First-principles data

1. InGaP₂S₈ [P222, #16]: r2SCAN and r2SCAN+rVV10 (remark: signs depend on the cell's orientation) electrooptic constant r41 -2.50 pm/V, electrooptic constant r52 -1.13 pm/V, electrooptic constant r63 -0.89 pm/V